Calculated properties

Calculations on an O-on-Sb substitution in half-Heusler NbRuSb in #216 (at the chemical potential limit most favorable to the defect) with r2SCAN with HSE06 band edges yield a ΔE<sub>f</sub>(q = -1) with the Fermi energy at the VBM of 6.30 eV and a ΔE<sub>f</sub>(q = -2) with the Fermi energy at the VBM of 7.50 eV.

Calculations on a Ca-on-Nd substitution in monoclinic neodymium hydroxide sulfate in #14 (at the chemical potential limit most favorable to the defect) with r2SCAN with HSE06 band edges (remark: further charges may be stable) yield a ΔE<sub>f</sub>(q = 0) with the Fermi energy at the VBM of 1.88 eV and a ΔE<sub>f</sub>(q = -1) with the Fermi energy at the VBM of 3.72 eV.

With r2SCAN+rVV10 with HSE06 band edges, we obtain for S on Cd's site in Cd4Se3S in Pmn21 (site 2a at 0 0.83 0.48, in the growth that favours it most) (remark: further charges may be stable) a ΔE<sub>f</sub>(q = +2) with the Fermi energy at the VBM of 1.55 eV, a ΔE<sub>f</sub>(q = +1) with the Fermi energy at the VBM of 1.65 eV, a ΔE<sub>f</sub>(q = 0) with the Fermi energy at the VBM of 2.15 eV, a ΔE<sub>f</sub>(q = -1) with the Fermi energy at the VBM of 3.67 eV and a ΔE<sub>f</sub>(q = -2) with the Fermi energy at the VBM of 4.99 eV.

Calculations on an interstitial H atom in tetragonal BZO in #140 (at the chemical potential limit most favorable to the defect) with r2SCAN with HSE06 band edges yield a ΔE<sub>f</sub>(q = +1) with the Fermi energy at the VBM of -1.42 eV and a ΔE<sub>f</sub>(q = -1) with the Fermi energy at the VBM of 6.37 eV.

With r2SCAN with HSE06 band edges, we obtain for an interstitial H atom in M-yttrium tantalate in #15 (at the chemical potential limit most favorable to the defect) a ΔE<sub>f</sub>(q = +1) with the Fermi energy at the VBM of -1.98 eV and a ΔE<sub>f</sub>(q = -1) with the Fermi energy at the VBM of 6.13 eV.

With r2SCAN with HSE06 band edges, we obtain for the O vacancy in rhombohedral SrZr<sub>4</sub>(AsO<sub>4</sub>)<sub>6</sub> in #148 (Wyckoff site 18f, x = 0.01, y = 0.18, z = 0.09, optimal growth conditions for forming this defect) (remark: further charges may be stable) a ΔE<sub>f</sub>(q = +2) with the Fermi energy at the VBM of -3.81 eV, a ΔE<sub>f</sub>(q = +1) with the Fermi energy at the VBM of -0.57 eV and a ΔE<sub>f</sub>(q = 0) with the Fermi energy at the VBM of 1.37 eV.

With r2SCAN with HSE06 band edges, we obtain for a Cr-on-Cu substitution in orthorhombic copper cadmium germanium sulfide (at the chemical potential limit most favorable to the defect) a ΔE<sub>f</sub>(q = +2) with the Fermi energy at the VBM of 1.26 eV, a ΔE<sub>f</sub>(q = +1) with the Fermi energy at the VBM of 0.82 eV and a ΔE<sub>f</sub>(q = 0) with the Fermi energy at the VBM of 1.74 eV.

Calculations on a Nd-on-Pb substitution in orthorhombic lead tetraborate in #31 (at the chemical potential limit most favorable to the defect) with r2SCAN with HSE06 band edges (remark: further charges may be stable) yield a ΔE<sub>f</sub>(q = +1) with the Fermi energy at the VBM of -3.04 eV and a ΔE<sub>f</sub>(q = 0) with the Fermi energy at the VBM of 1.92 eV.

With r2SCAN with HSE06 band edges, we obtain for a Li-on-Mg substitution in tetragonal magnesium boron nitride in #123 (2h position, fractional coordinates 0.5, 0.5, 0.26, optimal growth conditions for forming this defect) (remark: further charges may be stable) a ΔE<sub>f</sub>(q = 0) with the Fermi energy at the VBM of 0.55 eV and a ΔE<sub>f</sub>(q = -1) with the Fermi energy at the VBM of 1.15 eV.

Calculations on a F-on-Te substitution in tetragonal copper cadmium tin telluride (Cu<sub>2</sub>CdSnTe<sub>4</sub>) in #121 (at the chemical potential limit most favorable to the defect) with r2SCAN+rVV10 with HSE06 band edges yield a ΔE<sub>f</sub>(q = +1) with the Fermi energy at the VBM of 1.35 eV, a ΔE<sub>f</sub>(q = 0) with the Fermi energy at the VBM of 1.89 eV and a ΔE<sub>f</sub>(q = -1) with the Fermi energy at the VBM of 2.04 eV.

With r2SCAN with HSE06 band edges, we obtain for an interstitial H atom in monoclinic ordered Ge<sub>0.4375</sub>Si<sub>0.5625</sub> in #6 (at the chemical potential limit most favorable to the defect) a ΔE<sub>f</sub>(q = +1) with the Fermi energy at the VBM of 1.73 eV, a ΔE<sub>f</sub>(q = 0) with the Fermi energy at the VBM of 2.44 eV and a ΔE<sub>f</sub>(q = -1) with the Fermi energy at the VBM of 2.72 eV.

With r2SCAN with HSE06 band edges, we obtain for a native Mg interstitial in orthorhombic magnesium tin oxide (MgSn<sub>2</sub>O<sub>3</sub>) in #62 (at the chemical potential limit most favorable to the defect) (remark: further charges may be stable) a ΔE<sub>f</sub>(q = +2) with the Fermi energy at the VBM of 2.25 eV and a ΔE<sub>f</sub>(q = 0) with the Fermi energy at the VBM of 4.35 eV.

Calculations on a native O interstitial in monoclinic tin tantalum oxide (SnTa<sub>2</sub>O<sub>6</sub>) in #15 (at the chemical potential limit most favorable to the defect) with r2SCAN with HSE06 band edges (remark: further charges may be stable) yield a ΔE<sub>f</sub>(q = 0) with the Fermi energy at the VBM of 2.13 eV and a ΔE<sub>f</sub>(q = -2) with the Fermi energy at the VBM of 5.29 eV.

Calculations on a Ba-on-K substitution in cubic K<sub>2</sub>AgSb<sub>3</sub>O<sub>9</sub> in #201 (at the chemical potential limit most favorable to the defect) with r2SCAN with HSE06 band edges (remark: further charges may be stable) yield a ΔE<sub>f</sub>(q = 0) with the Fermi energy at the VBM of 2.40 eV.

With r2SCAN with HSE06 band edges, we obtain for Nb on W's site in ScWN3 in P21/m (in equilibrium with the phases into which the crystal would decompose) a ΔE<sub>f</sub>(q = -1) with the Fermi energy at the VBM of 2.83 eV.

With r2SCAN+rVV10 with HSE06 band edges, we obtain for a Mg-on-In substitution in rhombohedral bismuth indium selenide (BiInSe<sub>3</sub>) in #160 (at the chemical potential limit most favorable to the defect) a ΔE<sub>f</sub>(q = +1) with the Fermi energy at the VBM of 1.29 eV, a ΔE<sub>f</sub>(q = 0) with the Fermi energy at the VBM of 0.91 eV and a ΔE<sub>f</sub>(q = -1) with the Fermi energy at the VBM of 0.92 eV.

Calculations on the Se vacancy in orthorhombic barium mercury selenide (BaHgSe<sub>2</sub>) in #26 (Wyckoff position 2a at (0, 0.23, 0.62), chemical potentials most favourable to the defect) with r2SCAN+rVV10 with HSE06 band edges (remark: further charges may be stable) yield a ΔE<sub>f</sub>(q = +2) with the Fermi energy at the VBM of -0.51 eV, a ΔE<sub>f</sub>(q = +1) with the Fermi energy at the VBM of 0.75 eV, a ΔE<sub>f</sub>(q = 0) with the Fermi energy at the VBM of 1.50 eV, a ΔE<sub>f</sub>(q = -1) with the Fermi energy at the VBM of 2.68 eV and a ΔE<sub>f</sub>(q = -2) with the Fermi energy at the VBM of 3.73 eV.

With r2SCAN+rVV10 with HSE06 band edges, we obtain for an In-on-Cd substitution in tetragonal ordered Mg<sub>0.5</sub>Cd<sub>0.5</sub>GeAs<sub>2</sub> in #82 (at the chemical potential limit most favorable to the defect) a ΔE<sub>f</sub>(q = +1) with the Fermi energy at the VBM of -0.34 eV and a ΔE<sub>f</sub>(q = 0) with the Fermi energy at the VBM of 0.76 eV.

Calculations on a N-on-O substitution in α-tellurium dioxide in #92 (at the chemical potential limit most favorable to the defect) with r2SCAN with HSE06 band edges yield a ΔE<sub>f</sub>(q = +3) with the Fermi energy at the VBM of 0.01 eV, a ΔE<sub>f</sub>(q = +2) with the Fermi energy at the VBM of 1.05 eV, a ΔE<sub>f</sub>(q = 0) with the Fermi energy at the VBM of 3.84 eV and a ΔE<sub>f</sub>(q = -1) with the Fermi energy at the VBM of 5.09 eV.

Calculations on a Cr-on-Te substitution in trigonal BaGeTeO<sub>6</sub> in #149 (at the chemical potential limit most favorable to the defect) with r2SCAN with HSE06 band edges yield a ΔE<sub>f</sub>(q = 0) with the Fermi energy at the VBM of 2.65 eV, a ΔE<sub>f</sub>(q = -1) with the Fermi energy at the VBM of 5.10 eV, a ΔE<sub>f</sub>(q = -2) with the Fermi energy at the VBM of 9.01 eV and a ΔE<sub>f</sub>(q = -3) with the Fermi energy at the VBM of 14.08 eV.

Calculations on an Al-on-Ge substitution in monoclinic ordered ZnGeAs<sub>0.5</sub>P<sub>1.5</sub> in #5 (at the chemical potential limit most favorable to the defect) with r2SCAN with HSE06 band edges yield a ΔE<sub>f</sub>(q = 0) with the Fermi energy at the VBM of 0.69 eV and a ΔE<sub>f</sub>(q = -1) with the Fermi energy at the VBM of 0.72 eV.

With r2SCAN+rVV10 with HSE06 band edges, we obtain for Al on the In site in cubic ordered In<sub>0.25</sub>Al<sub>0.75</sub>Sb in #215 (at the chemical potential limit most favorable to the defect) a ΔE<sub>f</sub>(q = 0) with the Fermi energy at the VBM of -0.04 eV.

With r2SCAN with HSE06 band edges, we obtain for a F-on-O substitution in rhombohedral TCP in #166 (6c site at fractional coordinates (0, 0, 0.32), growth optimized for forming this defect) a ΔE<sub>f</sub>(q = +1) with the Fermi energy at the VBM of -1.42 eV, a ΔE<sub>f</sub>(q = 0) with the Fermi energy at the VBM of 4.27 eV and a ΔE<sub>f</sub>(q = -1) with the Fermi energy at the VBM of 8.59 eV.

Calculations on an As-on-P substitution in orthorhombic AlSiP<sub>3</sub> in #62 (4c site at fractional coordinates (0.11, 0.25, 0.09), growth optimized for forming this defect) with r2SCAN with HSE06 band edges yield a ΔE<sub>f</sub>(q = 0) with the Fermi energy at the VBM of 0.14 eV.